ZnHg₂S₃ (Cmc2₁), start: r²SCAN, carriers: electrons
functional: G0W0@r2SCAN, with spin-orbit coupling where it matters, averaged at 300 K, over all directions
⟨me*⟩ (G₀W₀): 0.12 m_0